DFT results

Calculations on Sc6Ni2Rh intermetallic (Immm, orthorhombic) with DFT-r2SCAN yield an electron count per formula unit in the interstitial region of 0.50.
With DFT-r2SCAN, we obtain for Pr4MgCo (F-43m) an electron count per formula unit in the interstitial region of 0.11.
With DFT-r2SCAN, we obtain for Cs13Rb intermetallic (R-3, rhombohedral) an electron count per formula unit in the interstitial region of 0.05.
Calculations on Y3Al intermetallic (P63/mmc, hexagonal) with DFT-r2SCAN yield an electron count per formula unit in the interstitial region of 0.26.
Calculations on Ca5PdPt2 intermetallic (I4/mcm, tetragonal) with DFT-r2SCAN yield an electron count per formula unit in the interstitial region of 0.03.
Calculations on Ca2LaNi2 intermetallic (C2/c, monoclinic) with DFT-r2SCAN yield an electron count per formula unit in the interstitial region of 0.30.
With DFT-r2SCAN, we obtain for MgZrRh intermetallic (P4/nmm, tetragonal) an electron count per formula unit in the interstitial region of 0.04.
With DFT-r2SCAN, we obtain for Ca12Cu6In intermetallic (Im-3, cubic) an electron count per formula unit in the interstitial region of 0.69.
With DFT-r2SCAN, we obtain for Ti6Al2N (titanium aluminum nitride) (P-3m1, trigonal) an electron count per formula unit in the interstitial region of 0.04.
With r²SCAN+rVV10, we obtain for Ca4SiN (Cmcm, orthorhombic) an electron count per formula unit in the interstitial region of 0.37.
With r²SCAN+rVV10, we obtain for Ba9Bi3N2 (P-3m1) an electron count per formula unit in the interstitial region of 0.27.
Calculations on La3Ni6Zn2 intermetallic (Im-3m, cubic) with DFT-r2SCAN yield an electron count per formula unit in the interstitial region of 0.06.